Simulation summary

## ZrIn3 (space group I4/mmm)
r²SCAN results
bulk modulus: 86 GPa